monoclinic Ga2Al2GeO8 in C2/m by DFT (PBE) → unit cell volume 283.6 Å³, number of atoms in the cell 26
tetragonal CuAgIn2S4 in I-4 by DFT (PBEsol) → conventional cell volume (Z = 2) 355.8 Å³
orthorhombic LaCo2Al in Pmma by r2SCAN meta-GGA → conventional cell volume 148.9 Å³, number of formula units Z 2
monoclinic GeCSi6 in Pm by DFT (PBEsol) → volume of the conventional unit cell (8 atoms) 139.9 Å³
rhombohedral LaCrF6 in R-3 by r2SCAN+U → unit cell volume (hexagonal axes, 24 atoms) 282.5 Å³
orthorhombic SI in Aea2 by PET-OMAD-S+D3(BJ) (machine-learned potential) → unit cell volume (Z = 8) 442.1 Å³, volume per atom 27.63 Å³
orthorhombic CuSi2P3 in Cmc21 by r2SCAN+rVV10 → unit cell volume 425.5 Å³, number of formula units Z 4
monoclinic CdZnSe2 in Cm by PET-OMat-S (machine-learned potential) → unit cell volume 426.5 Å³, number of formula units Z 4, volume per atom 26.65 Å³
Rb2ZnSe2 in Ibam by r2SCAN+rVV10 → unit-cell volume (Z = 4) 630.0 Å³
smithsonite (zinc carbonate) in R-3c by r2SCAN+D3 → unit cell volume (hexagonal axes) 277.8 Å³, number of formula units Z 6, volume per atom 9.260 Å³
hexagonal MoAl2 in P6222 by r2SCAN meta-GGA → unit-cell volume (9 atoms) 136.8 Å³
hexagonal PdSe (palladium(II) selenide) in P63/mmc by LAK → cell volume V (4 atoms) 78.73 Å³, volume per atom 19.68 Å³